First-principles data

## Y3Zr3Rh9Si2 (P-62m)
r²SCAN results
incompressibility: 165 GPa

## rhombohedral AgMoBr₆ (R3̄)
HSE results
remark: In HSE06's run a moment on Mo fell from 1.90 to 1.03 μB. In many like cases that we examined, a state that kept its moment lay lower in HSE06, so this gap may be a higher state's, and far off
calculated band-gap energy: 0.19 eV